Formula & Symmetry & Case & Functional & Remark & Result \\
\hline
FeB2 & Pmmn & - & PET-OMat-S (machine-learned potential) & - & minimum optical phonon frequency ω_min at the Γ point (imaginary modes negative) 235.9 cm-1 \\
ZrCo3B2 & P6/mmm & - & r²SCAN & - & Re εr at 633 nm wavelength -5.5; ε2 at 633 nm 25 \\
LiLuTe2(11-20) & R-3m & 6.3 Å film & LDA & doubtful: it includes the strain energy of another functional's geometry & surface energy σ 0.82 J/m^2 \\
LaHo3S6 & P21/m & - & r²SCAN & - & b-axis electron effective mass 0.44 m_0; effective mass of electrons at an angle of 18° to the normal of the ab plane 0.86 m_0; effective mass mn* for electrons 18° away from the a axis 1.4 m_0 \\
LiCoC4O4 & P-43m & - & r2SCAN shifted to the HSE06 gap & - & refractive index in the long-wavelength limit 1.75; ε∞ 3.05; refractive index at a wavelength of 589 nm 1.80; Abbe's number 19; direct absorption onset at α = 1 μm⁻¹ 5.39 eV; calculated onset–gap separation (E_onset − E_gap) 0.00 eV \\
BaPd(SeO3)2 & C2/c & electrons as charge carriers & r2SCAN with spin–orbit coupling & - & thermopower at 600 K for a doping level of 1e+18 cm⁻³ -781 uV/K; thermopower at 600 K for a doping level of 1e+19 cm⁻³ -583 uV/K; thermopower at 600 K for a doping level of 1e+20 cm⁻³ -384 uV/K; thermopower at 600 K for a doping level of 1e+21 cm⁻³ -180 uV/K \\
Pr2Mn3Cu9As7 & P-6 & - & r²SCAN & - & mean Bader atomic volume of praseodymium 19.8 Å3; mean Bader atomic volume of manganese 12.3 Å3; mean Bader atomic volume of copper 12.9 Å3; mean Bader atomic volume of arsenic 20.8 Å3 \\
Rb2MoO4 & Pnma & - & r²SCAN & - & NN Mo–O separation 1.76 Å; NN Rb–O separation 2.74 Å \\